Q: What does Boltzmann equation in r2SCAN+U give for NaNi3O6 (space group No. 12) (temperature: 300)?
A: The mean width of the phonons, as a share of their frequency, in r2SCAN+U at 300 K is 1.3 % and the share of the lattice thermal conductivity that is tunnelling between modes at 300 K by the Boltzmann equation in r2SCAN+U is 2.42 %.